First-principles data

[r2SCAN] Co2 Ge3 Ni1 (#12): total magnetic moment = 0.00 μB/formula unit
[r2SCAN] Au2 Sr3 (#148): total magnetic moment = 0.00 μB/formula unit
[r2SCAN] scandium(II) oxide (#194): total magnetic moment = 0.00 μB/formula unit
[MVS] AgFe2IO6 (R3): total magnetic moment = 0.00 μB/formula unit
[MS0] NaLiTiCrSe4 (P2/m) (remark: another spin order may be lower): total magnetic moment = 4.0 μB/formula unit
[r2SCAN+rVV10] Rb7Au3W2O8 (P-3m1): total magnetic moment = 0.00 μB/formula unit
[PBEsol] Fe2 Pd8 Pt1 (#12): total magnetic moment = 9.09 μB/formula unit
[HSEsol] Fe1 Pd3 Zn2 (#123) (remark: other calculations of this phase find no net moment): total magnetic moment = 3.61 μB/formula unit